r2SCAN+rVV10 predicts that α-GeTe (R3m) has an enthalpy of formation of 0.0 eV per atom. Experimentally, it has a formation enthalpy of -32.64 kJ/mol, or -0.16912 eV/atom (298 K).
r2SCAN+rVV10 predicts that RbSc4TiB8O2 (R-3m) has an enthalpy of formation of -1.4 eV per atom.
r2SCAN meta-GGA predicts that Pb2Sn2HgSe5 (Cm) has an enthalpy of formation of -0.5 eV per atom.
r2SCAN meta-GGA predicts that orthorhombic VIr (#65) has an enthalpy of formation of -0.6 eV per atom.